| Formula | Symmetry | Theory | Remark | Result |
|---|---|---|---|---|
| aluminum arsenide | Cmcm, No. 63 | PBEsol | - | unit cell volume 144.7 Å³; number of formula units Z 4; volume per atom 18.09 Å³ |
| Al<sub>2</sub>NP | P3m1, No. 156 | LDA | - | unit cell volume (Z = 1) 58.63 Å³ |
| Ga<sub>3</sub>FeMg<sub>2</sub> | P6<sub>3</sub>/mmc, No. 194 | r2SCAN | doubtful | unit cell volume (Z = 2) 196.2 Å³ |
| YAB (YAB) | - | LAK | - | unit cell volume (hexagonal axes) 546.0 Å³; number of atoms in the cell 60; volume per atom 9.100 Å³ |
| GaAgGeSe<sub>4</sub> | I-4, No. 82 | r2SCAN | - | unit cell volume (14 atoms) 356.7 Å³ |
| SnAu<sub>4</sub>K<sub>4</sub>Ge | C2, No. 5 | PET-MAD-S 1.6 (machine-learned potential) | - | unit cell volume 561.9 Å³; number of formula units Z 2 |
| AlSnMg<sub>6</sub> | P4/mmm, No. 123 | r2SCAN | - | unit cell volume 170.4 Å³; number of atoms in the cell 8 |
| Bi<sub>2</sub>AlIn | I-42d, No. 122 | PBEsol | - | unit cell volume 556.5 Å³; number of atoms in the cell 16 |
| Lu<sub>3</sub>GeN<sub>3</sub>O<sub>2</sub> | Fmm2, No. 42 | MACE-MPA-0 (machine-learned potential) | - | unit cell volume (Z = 8) 861.8 Å³; volume per atom 11.97 Å³ |
| jarosite-type KFe<sub>3</sub>Se<sub>2</sub>O<sub>14</sub>H<sub>6</sub> | - | r2SCAN+U | - | unit cell volume (hexagonal axes) 836.9 Å³; number of atoms in the cell 78; volume per atom 10.73 Å³ |
| magnesium telluride | Fm-3m, No. 225 | optB88-vdW | - | unit cell volume 217.7 Å³; number of atoms in the cell 8 |
| Ta<sub>3</sub>O<sub>4</sub>N | C2/m, No. 12 | r2SCAN | - | unit cell volume (32 atoms) 389.1 Å³ |
| Ag<sub>6</sub>Y<sub>5</sub>Ca | Cmmm, No. 65 | r2SCAN | - | unit cell volume (Z = 2) 574.3 Å³; volume per atom 23.93 Å³ |
| NbTaN<sub>2</sub> | Imm2, No. 44 | SevenNet-l3i5 (machine-learned potential) | - | unit cell volume 88.00 Å³; number of atoms in the cell 8; volume per atom 11.00 Å³ |
| Si2GeC | I212121 | PBEsol | - | unit cell volume 243.7 Å³; number of formula units Z 4 |
| Cd<sub>2</sub>Hg<sub>2</sub>O<sub>3</sub>S | P4/mmm, No. 123 | MACE-MPA-0 (machine-learned potential) | - | unit cell volume (8 atoms) 131.6 Å³; volume per atom 16.46 Å³ |
| stannite Cu2CdSiTe4 | I-42m | HISS+SOC | - | unit cell volume (Z = 2) 447.6 Å³ |
| Hf<sub>2</sub>SrBaO<sub>6</sub> | P4/mmm, No. 123 | PET-OMat-S (machine-learned potential) | - | unit cell volume 145.0 Å³; number of atoms in the cell 10; volume per atom 14.50 Å³ |
| TiNbHf<sub>2</sub>O<sub>8</sub> | P-42m, No. 111 | MACE-MPA-0 (machine-learned potential) | - | unit cell volume 130.1 Å³; number of formula units Z 1 |
| PtGeS | P2<sub>1</sub>3, No. 198 | GAM | - | unit cell volume (12 atoms) 219.0 Å³; volume per atom 18.25 Å³ |
| potassium antimonide | P6<sub>3</sub>/mmc, No. 194 | MS2 | - | unit cell volume 344.4 Å³; number of formula units Z 2 |
| La8Ge10Si8O13 | P-3m1 | r2SCAN | - | unit cell volume (Z = 1) 725.4 Å³; volume per atom 18.60 Å³ |
| titanium silicon carbide | P6<sub>3</sub>/mmc, No. 194 | r2SCAN | - | unit cell volume (Z = 2) 144.1 Å³ |
| Al<sub>6</sub>Mn | Cmcm, No. 63 | r2SCAN | - | unit cell volume 423.9 Å³; number of formula units Z 4; volume per atom 15.14 Å³ |